First-principles data

At the r2SCAN level, Fe$_{5}$Ge$_{2}$ in C2/m, #12 shows a magnetic moment of 13.09 μB per formula unit.
According to r2SCAN, cerium monosilicide (CeSi) in Pnma, #62 (remark: the magnetic order is undecided) has a total spin moment per formula unit of 0.00 μB.
At the MS1 level, Cr$_{3}$Fe in R$\bar{3}$m, #166 (remark: another spin order may be lower) shows a magnetic moment per formula unit of 1.95 μB.
According to r2SCAN, Sr$_{3}$Sn$_{4}$O$_{5}$Se$_{6}$ in Cm, #8 has a net magnetic moment per f.u. of 0.00 μB.
According to r2SCAN, CoAlSi in P2$_{1}$/m, #11 has a magnetic moment of 0.00 μB per formula unit.
According to r2SCAN, Ni$_{2}$PbGe in Pbcm, #57 has a magnetic moment per formula unit of 0.00 μB.
According to r2SCAN, Au4(SO4)Te in P213 has a total magnetic moment per formula unit of 0.00 μB.
At the r2SCAN level, Cu$_{3}$FeSe$_{4}$ in Pmn2$_{1}$, #31 shows a net moment of 3.09 μB/formula unit.
At the PBEsol+SOC level, ScMnCu$_{2}$ in P4/mmm, #123 (remark: another spin order may be lower) shows a net moment per formula unit of 2.14 μB.
According to optB86b-vdW, Bi3Se4 in R-3m has a net magnetic moment of 0.00 μB/formula unit.
According to HSE06, YFe$_{2}$SiGe in I4mm, #107 (remark: doubtful: it relaxed to a cell whose proportions differ from the given one's by over 8%) has a magnetic moment of 5.60 μB/formula unit.
At the r2SCAN level, Ca3La4O9 in Cc shows a total moment μ$_{tot}$ of 0.00 μB per formula unit.
According to r2SCAN, CaLaGe$_{3}$ in Cmcm, #63 has a total spin moment of 0.00 μB per formula unit.
At the r2SCAN+D3(BJ) level, Ca$_{2}$IrNi in R3m, #160 shows a net moment of 0.34 μB/formula unit.
According to r2SCAN, Mn$_{2}$Ni$_{4}$AlGe in P4/mmm, #123 has a total moment μ$_{tot}$ of 9.07 μB per formula unit.
According to r2SCAN, LaY2Mg in R-3m has a magnetic moment of 0.00 μB per formula unit.